{"formula": "monoclinic HfO2", "sg": "P2_1/c", "case": "S atom occupying an O lattice site neighboring a Ba atom occupying a Hf lattice site (SO–BaHf)", "xc": "hybrid DFT (HSE06)", "(2+/0) defect level above the top of the valence band [eV]": 2.31, "(2+/0) defect level below the bottom of the conduction band [eV]": 3.38, "(0/2−) defect level above the top of the valence band [eV]": 2.75, "(0/2−) defect level below the bottom of the conduction band [eV]": 2.93}
{"formula": "h-BN", "case": "Ta interstitial (Ta_{i})", "xc": "hybrid DFT (HSE06)", "(2+/1+) defect level above the top of the valence band [eV]": 1.98, "(2+/1+) defect level below the bottom of the conduction band [eV]": 3.54, "(1+/0) defect level below the bottom of the conduction band [eV]": 2.54, "(0/1−) defect level above the top of the valence band [eV]": 4.65, "(0/1−) defect level below the bottom of the conduction band [eV]": 0.87}